First-principles data

Ag2AuSn (Pmm2) | PW91 | cell volume V 157.0 Å³ | number of atoms in the cell 8
ordered W0.25Mo0.75Si2 (No. 12) | SevenNet-l3i5 (machine-learned potential) | cell volume V (24 atoms) 327.1 Å³ | volume per atom 13.63 Å³
PtZnIn (F-43m) | DFT-r2SCAN | cell volume V (12 atoms) 235.3 Å³
Tl3Ag2SbTe4 (No. 12) | r2SCAN+rVV10 | cell volume V 611.4 Å³ | number of atoms in the cell 20
B-tantala (No. 15) | SevenNet-l3i5+D3(BJ) (machine-learned potential) | cell volume V (28 atoms) 340.1 Å³ | volume per atom 12.15 Å³
rutile titanium dioxide (No. 136) | SevenNet-0+D3(BJ) (machine-learned potential) | cell volume V (6 atoms) 63.03 Å³ | volume per atom 10.51 Å³
BiSbSeTe2 (No. 12) | PET-OMat-S+D3(BJ) (machine-learned potential) | cell volume V 615.0 Å³ | number of atoms in the cell 20
InGaAl4As6 (No. 21) | rev-vdW-DF2 | cell volume V 587.9 Å³ | number of atoms in the cell 24
cubic triniobium tin | LAK | cell volume V 158.1 Å³ | number of formula units Z 2
Hg5ZnSe5Te (No. 25) | PET-OMAD-S (machine-learned potential) | cell volume V 343.5 Å³ | number of formula units Z 1
CuHg2GaTe2SeS (No. 1) | DFT-r2SCAN | cell volume V 218.3 Å³ | number of formula units Z 1
Cs2MgCdAs2 (No. 115) | PBEsol+D3(BJ) | cell volume V 170.3 Å³ | number of formula units Z 1 | volume per atom 28.39 Å³
CaGa2Se2Te2 (No. 66) | DFT-r2SCAN | cell volume V 808.8 Å³ | number of atoms in the cell 28
YCu4Ag (No. 216) | PET-OMat-S (machine-learned potential) | cell volume V 364.0 Å³ | number of formula units Z 4
CoAu (No. 166) | AM05 | cell volume V (hexagonal axes) 84.36 Å³ | number of formula units Z 3
HfFe2 (No. 227) | DFT-PBEsol | cell volume V 326.2 Å³ | number of formula units Z 8 | volume per atom 13.59 Å³
ordered SrZr0.5Ti0.5N2 (No. 129) | DFT-r2SCAN | cell volume V 251.5 Å³ | number of atoms in the cell 16 | volume per atom 15.72 Å³
Al2Hf2O7 (No. 12) | DFT-HSE06 | cell volume V 272.9 Å³ | number of atoms in the cell 22
gamma titanium aluminide | DFT-PBE | cell volume V (Z = 1) 32.45 Å³ | volume per atom 16.23 Å³
BiSb3Si6S18 (No. 143) | DFT-HSE06 | cell volume V 765.1 Å³ | number of formula units Z 1
TaZn (No. 123) | DFT-HSE06 | cell volume V 31.97 Å³ | number of atoms in the cell 2
Al2Np2O5 (P4/mmm) | DFT-r2SCAN | cell volume V 103.2 Å³ | number of atoms in the cell 9 | volume per atom 11.47 Å³
Zr6NbZn (No. 69) | DFT-r2SCAN | cell volume V 681.0 Å³ | number of formula units Z 4
CaC12 (P6/mmm) | r2SCAN+rVV10 | cell volume V (13 atoms) 123.2 Å³ | volume per atom 9.480 Å³